Computed values

We ran r²SCAN + SOC on LaCo2Si (Cmcm, orthorhombic) and found that its orbital moments (spins along a, La) is -0.002 μB.
We ran r2SCAN meta-GGA on AlTiTaO6 (P4_2nm, tetragonal) and found that its energy above hull is 25 meV/atom, its cohesive energy is 6.92 eV/atom, its density is 6.29 g/cm³ and its formation energy with spin-orbit coupling is -3.222 eV/atom.
When CsSe3Cl (R3m, rhombohedral) is calculated with DFT-LDA, the calculated band gap is 1.05 eV.
We ran HSE06 hybrid DFT on a LaAu2Zn2(100) slab (I4/mmm, tetragonal) (4.1 Å film) and found that its calculated band gap is 0.00 eV.